Simulation summary

r²SCAN predicts that tetragonal Al2CuAgS4 (space group #121) has a molar heat capacity at constant volume at 50 K of 48.0 J/(mol K), a molar heat capacity at constant volume at 100 K of 94.4 J/(mol K), a molar heat capacity at constant volume at 200 K of 152.0 J/(mol K), a molar heat capacity at constant volume at 298 K of 174.4 J/(mol K), a molar heat capacity at constant volume at 600 K of 192.8 J/(mol K) and a molar heat capacity at constant volume at 1000 K of 196.8 J/(mol K).
PBEsol+DMFT predicts that HfMoSi3C5 (space group P3m1) has an electronic specific heat coefficient Cel/T of 6.76 mJ/(mol K²).
r2SCAN+rVV10 predicts that monoclinic Mg2Ba3P4 (space group #12) has an E_above_hull of 7 meV per atom, a cohesive energy (E_coh) of 3.90 eV/atom, an electronic density of states at the Fermi level N(EF) of 0.017 per eV per atom, a γ_bare of 0.36 mJ/(mol K²) and a crystal density of 3.97 g/cc.
r²SCAN predicts that tetragonal Hf3Se (space group #82) has an E_above_hull of 77 meV per atom, a cohesive energy (E_coh) of 6.03 eV/atom, an electronic density of states at the Fermi level N(EF) of 0.61 per eV per atom, a γ_bare of 5.80 mJ/(mol K²), a crystal density of 12.78 g/cc and a formation energy per atom including spin-orbit coupling of -0.623 eV/atom.
r2SCAN+rVV10 predicts that Sn4AsSe6 (space group Cc) has an E_above_hull of 151 meV per atom, a cohesive energy (E_coh) of 3.28 eV/atom, an electronic density of states at the Fermi level N(EF) of 0.40 per eV per atom, a γ_bare of 10.3 mJ/(mol K²), a crystal density of 5.47 g/cc and a formation energy per atom including spin-orbit coupling of -0.259 eV/atom.
PBEsol+DMFT predicts that orthorhombic Ni2LaAsN (space group #63) has an electronic specific heat coefficient Cel/T of 10.920 mJ/(mol K²).
r²SCAN gives hexagonal Ni4CaBaGe2 (space group #187) an E_above_hull of 28 meV per atom, a cohesive energy (E_coh) of 4.22 eV/atom, an electronic density of states at the Fermi level N(EF) of 0.60 per eV per atom, a γ_bare of 11.36 mJ/(mol K²) and a crystal density of 6.10 g/cc.
r²SCAN predicts that grossite calcium dialuminate (CaAl4O7) has a molar heat capacity at constant volume at 50 K of 16 J/(mol K), a molar heat capacity at constant volume at 100 K of 62 J/(mol K), a molar heat capacity at constant volume at 200 K of 146 J/(mol K), a molar heat capacity at constant volume at 298 K of 199 J/(mol K), a molar heat capacity at constant volume at 600 K of 265 J/(mol K) and a molar heat capacity at constant volume at 1000 K of 286 J/(mol K). Measurements on it find a heat capacity of 194 J/(mol K) (powder, 298 K, adiabatic calorimetry).
PBEsol+DMFT gives tetragonal WMoB (space group #127) (SL with (m, n) = (1, 1)) an electronic specific heat coefficient Cel/T of 5.070 mJ/(mol K²).
r2SCAN+U gives La2CoTiO6 (space group P21/c) a molar heat capacity at constant volume at 50 K of 34 J/(mol K), a molar heat capacity at constant volume at 100 K of 90 J/(mol K), a molar heat capacity at constant volume at 200 K of 166 J/(mol K), a molar heat capacity at constant volume at 298 K of 202 J/(mol K), a molar heat capacity at constant volume at 600 K of 236 J/(mol K) and a molar heat capacity at constant volume at 1000 K of 244 J/(mol K).
r2SCAN, harmonic, at constant volume gives orthorhombic Al2CrTi3 (space group #65) a r²SCAN-calculated harmonic lattice heat capacity Cv at 298 K of 132.0 J/(mol K).
r²SCAN gives Cr2GeSe4 (space group Pnma) an E_above_hull of 118 meV per atom, a cohesive energy (E_coh) of 3.55 eV/atom, an electronic density of states at the Fermi level N(EF) of 0.40 per eV per atom, a γ_bare of 6.58 mJ/(mol K²) and a crystal density of 5.31 g/cc.
r²SCAN gives amorphous CoTaB (atomic ratio Co:Ta:B = 68:6:26) (remark: a learned potential made the glass) a vibrational entropy at room temperature of 2.89 k_B per atom and a zero-point vibrational energy of 53.1 meV per atom.
r²SCAN predicts that LiTl3Mo2O8 (space group P63mc) has a molar heat capacity at constant volume at 50 K of 122 J/(mol K), a molar heat capacity at constant volume at 100 K of 178 J/(mol K), a molar heat capacity at constant volume at 200 K of 241 J/(mol K), a molar heat capacity at constant volume at 298 K of 277 J/(mol K), a molar heat capacity at constant volume at 600 K of 323 J/(mol K) and a molar heat capacity at constant volume at 1000 K of 339 J/(mol K).
r²SCAN predicts that ScCo2Zn (space group Cmcm) has an E_above_hull of 127 meV per atom, a cohesive energy (E_coh) of 3.87 eV/atom, an electronic density of states at the Fermi level N(EF) of 0.52 per eV per atom, a γ_bare of 4.96 mJ/(mol K²) and a crystal density of 6.88 g/cc.
GGA-PBEsol predicts that orthorhombic ordered Ge0.125Si0.875 (space group #35) has a minimum optical phonon frequency ω_min at the Γ point (imaginary modes negative) of 99.41 cm^-1, a direction-averaged CLTE at room temperature of 2.137 ppm/K, a mode-averaged Grüneisen parameter at room temperature of 0.334, a constant-pressure heat capacity at room temperature of 20.54 J/(mol K) and a S at 298.15 K of 21.90 J/(mol K).
r2SCAN+rVV10 gives amorphous Zn55Sn45 oxide (remark: a learned potential made the glass) a vibrational entropy at room temperature of 2.60 k_B per atom and a zero-point vibrational energy of 63.2 meV per atom.
r²SCAN predicts that orthorhombic Ni4Mg2Si3 (space group #64) has an E_above_hull of 24 meV per atom, a cohesive energy (E_coh) of 4.46 eV/atom, an electronic density of states at the Fermi level N(EF) of 0.41 per eV per atom, a γ_bare of 8.64 mJ/(mol K²) and a crystal density of 5.30 g/cc.
r²SCAN gives tetragonal PtNi3 (space group #139) a Cp(300 K) of 98.8 J/(mol K), a gravimetric heat capacity (T = 300 K) of 0.266 J/(g K) and a molar electronic heat capacity Ce of 3.2 J/(mol K).
r2SCAN+rVV10 predicts that amorphous Hf24.2Al7.3Ti3.1O65.5 (remark: a learned potential made the glass) has a vibrational entropy at room temperature of 2.25 k_B per atom and a zero-point vibrational energy of 72.7 meV per atom.
r²SCAN predicts that orthorhombic Al3Zn3Ta2 (space group #47) has an E_above_hull of 70 meV per atom, a cohesive energy (E_coh) of 4.10 eV/atom, an electronic density of states at the Fermi level N(EF) of 0.31 per eV per atom, a γ_bare of 5.84 mJ/(mol K²), a crystal density of 8.80 g/cc and a formation energy per atom including spin-orbit coupling of -0.209 eV/atom.
PBEsol+DMFT predicts that the (0 0 1) facet of orthorhombic WV (space group #74) (t_film = 4.3 Å) has an electronic specific heat coefficient Cel/T of 8.808 mJ/(mol K²).
r2SCAN+U predicts that trigonal Hf2MnBa3O9 (space group #164) has a molar heat capacity at constant volume at 50 K of 56 J/(mol K), a molar heat capacity at constant volume at 100 K of 144 J/(mol K), a molar heat capacity at constant volume at 200 K of 255 J/(mol K), a molar heat capacity at constant volume at 298 K of 306 J/(mol K), a molar heat capacity at constant volume at 600 K of 354 J/(mol K) and a molar heat capacity at constant volume at 1000 K of 366 J/(mol K).
r²SCAN gives rhombohedral Ga2NaCsH8 (space group #148) a phonon entropy at 50 K of 52 J/(mol K), a phonon entropy at 100 K of 110 J/(mol K), a phonon entropy at 200 K of 193 J/(mol K), a phonon entropy at 298 K of 256 J/(mol K), a phonon entropy at 600 K of 392 J/(mol K) and a phonon entropy at 1000 K of 518 J/(mol K).